Calculations on ordered Nb0.5Ta0.5Al5 (P312) with r2SCAN yield a volume of the conventional unit cell of 191.8 Å³ and a number of atoms in the cell of 12.

Calculations on Na2SnSe3 (Aea2) with r2SCAN yield a volume of the conventional unit cell of 1366 Å³ and a number of formula units Z of 8.

Calculations on Sb4Te4SeS (P2/m) with LDA yield a volume of the conventional unit cell (10 atoms) of 289.9 Å³.

With optB88-vdW, we obtain for PtNiS4 (C2/m) a volume of the conventional unit cell (12 atoms) of 208.9 Å³ and a volume per atom of 17.41 Å³.

With r2SCAN, we obtain for Li2MgF4 (Imma) a volume of the conventional unit cell of 279.7 Å³ and a number of formula units Z of 4.

With PBE, we obtain for ZnTe (P6222) a volume of the conventional unit cell (6 atoms) of 159.8 Å³.

Calculations on BaYbFe4O7 (I-4) with SevenNet-l3i5 (machine-learned potential) yield a volume of the conventional unit cell of 373.4 Å³ and a number of atoms in the cell of 26.

Calculations on Sn4MgS5 (R-3m) with PBEsol yield a volume of the conventional unit cell (hexagonal axes, Z = 3) of 678.0 Å³.

With PBEsol, we obtain for NbW2Ta (P4mm) a volume of the conventional unit cell of 66.05 Å³ and a number of atoms in the cell of 4.

Calculations on Cs2Sb (Pnma) with HSE06+D3 yield a volume of the conventional unit cell of 1062 Å³ and a number of atoms in the cell of 24.

With r2SCAN+rVV10, we obtain for La6Bi2Sb3Se (C2/m) a volume of the conventional unit cell of 821.0 Å³, a number of atoms in the cell of 24 and a volume per atom of 34.21 Å³.

Calculations on WAu5 (Cmmm) with r2SCAN+rVV10 yield a volume of the conventional unit cell of 203.5 Å³ and a number of atoms in the cell of 12.